DFT-PBEsol predicts that TaNbAs₂O₁₀ (P4mm, no. 99) (remark: doubtful: it includes the strain energy of another functional's geometry) has a formation energy per atom of -1.96 eV atom⁻¹.